{"compound": "orthorhombic Cs2Te", "space_group": "Pnma", "system": "(010) facet", "method": "r²SCAN+rVV10", "surface energy [J/m2]": 0.31}
{"compound": "tetragonal ThSrAsP", "space_group": "I41md", "system": "(001) facet", "method": "r²SCAN+rVV10", "surface energy [J/m2]": 0.86}
{"compound": "Zr9O2N4", "space_group": "P-3c1", "system": "(01-14) surface", "method": "DFT (r2SCAN)", "surface energy [J/m2]": 2.12}
{"compound": "tetragonal Al2Ir3Ti3", "space_group": "P4/mmm", "system": "(001) facet", "method": "DFT (r2SCAN)", "surface energy [J/m2]": 1.95}
{"compound": "cubic Co5NiS8", "space_group": "F-43m", "system": "(100) facet, top layer a half-occupied layer of Ni, then 2 S", "method": "DFT (r2SCAN)", "surface energy [J/m2]": 0.83}
{"compound": "orthorhombic GeTe2", "space_group": "Fdd2", "system": "(011) facet", "method": "DFT (r2SCAN)", "surface energy [J/m2]": 0.18}
{"compound": "L12 Fe3Ga", "space_group": "Pm-3m", "system": "(311) surface, 4.3 Å film", "method": "DFT-PBEsol", "surface energy [J/m2]": 2.36}
{"compound": "orthorhombic ScCuS2", "space_group": "Pnma", "system": "(100) facet", "method": "DFT (r2SCAN)", "surface energy [J/m2]": 0.56}
{"compound": "rhombohedral Ga2In2BAs5", "space_group": "R3m", "system": "(11-20) facet, 8.0 Å film", "method": "DFT-PBEsol", "surface energy [J/m2]": 0.39}
{"compound": "orthorhombic PbZnRbCs", "space_group": "Pnma", "system": "(310) facet", "method": "DFT (r2SCAN)", "surface energy [J/m2]": 0.30}
{"compound": "cubic Pd3Ni3La6P16S", "space_group": "P-43n", "system": "(211) facet, no spin", "method": "DFT (r2SCAN)", "surface energy [J/m2]": 1.13}
{"compound": "orthorhombic Al2SeO6", "space_group": "Pnnm", "system": "(001) facet, top layer a half-occupied layer of SeO2, then 2 O", "method": "DFT (r2SCAN)", "surface energy [J/m2]": 1.65}